Q: What does r2SCAN give for Li3MgHf8Zr4N16 (I4/mmm)?
A: The minimum plasma energy over polarizations is 5.21 eV, the second-highest principal plasma energy divided by the highest is 1, the solar absorptivity of a planar surface is 42 %, the visible light transmittance of a film 10 nm thick is 89 %, the plasmonic quality factor −ε_1/ε_2 at 633 nm is 0.00 and the 633 nm reflectivity is 16 %.

Q: What does r2SCAN give for Y₃CaO₂N₂ (C2/m, monoclinic)?
A: The minimum plasma energy over polarizations is 4.03 eV, the second-highest principal plasma energy divided by the highest is 0.93, the solar absorptivity of a planar surface is 47 %, the visible light transmittance of a film 10 nm thick is 96 %, the plasmonic quality factor −ε_1/ε_2 at 633 nm is 0.65 and the 633 nm reflectivity is 36 %.

Task: estimate the r2SCAN result for Nb₂CaNaO₆ (Pmn2₁, orthorhombic).
Answer: minimum plasma energy over polarizations 3.46 eV, second-highest principal plasma energy divided by the highest 0.99, solar absorptivity of a planar surface 59 %, visible light transmittance of a film 10 nm thick 96 %, plasmonic quality factor −ε_1/ε_2 at 633 nm 0.00 and 633 nm reflectivity 1 %

Q: What does r2SCAN give for NbO2 (I41/amd)?
A: The minimum plasma energy over polarizations is 2.02 eV, the second-highest principal plasma energy divided by the highest is 1, the solar absorptivity of a planar surface is 39 %, the visible light transmittance of a film 10 nm thick is 57 %, the plasmonic quality factor −ε_1/ε_2 at 633 nm is 0.00 and the 633 nm reflectivity is 72 %.

Q: What does r2SCAN give for SrLaTe2 (P-3m1) (wavelength: 633, thickness: 10)?
A: The minimum plasma energy over polarizations is 0.42 eV, the second-highest principal plasma energy divided by the highest is 1, the width of the transparency window above the lowest plasmon is 0.00 eV, the 633 nm reflectivity is 14 %, the plasmonic quality factor −ε_1/ε_2 at 633 nm is 0.00 and the CIE 1976 lightness (L*) is 42.

Q: What does r2SCAN give for Sc3HfTiN5 (R3m)?
A: The minimum plasma energy over polarizations is 3.44 eV, the second-highest principal plasma energy divided by the highest is 1, the solar absorptivity of a planar surface is 44 %, the visible light transmittance of a film 200 nm thick is 6 %, the plasmonic quality factor −ε_1/ε_2 at 555 nm is 0.00 and the 555 nm reflectivity is 7 %.

Task: estimate the r2SCAN+rVV10 result for ZnCu₂Li₆Ge₃ (Imm2, orthorhombic).
Answer: minimum plasma energy over polarizations 5.51 eV, second-highest principal plasma energy divided by the highest 0.97 and solar absorptivity of a planar surface 37 %

Task: estimate the r2SCAN result for Sc₂Ca₃S₅ (R-3m, rhombohedral) (wavelength: 555, thickness: 200).
Answer: minimum plasma energy over polarizations 1.46 eV, second-highest principal plasma energy divided by the highest 1, width of the transparency window above the lowest plasmon 0.00 eV, 555 nm reflectivity 9 %, plasmonic quality factor −ε_1/ε_2 at 555 nm 0.00 and CIE 1976 lightness (L*) 36

Task: estimate the r2SCAN result for Sc₄Mg₃O₈ (R-3m, rhombohedral) (wavelength: 633, thickness: 10).
Answer: minimum plasma energy over polarizations 0.56 eV, second-highest principal plasma energy divided by the highest 1, width of the transparency window above the lowest plasmon 3.56 eV, 633 nm reflectivity 18 %, plasmonic quality factor −ε_1/ε_2 at 633 nm 0.00 and CIE 1976 lightness (L*) 30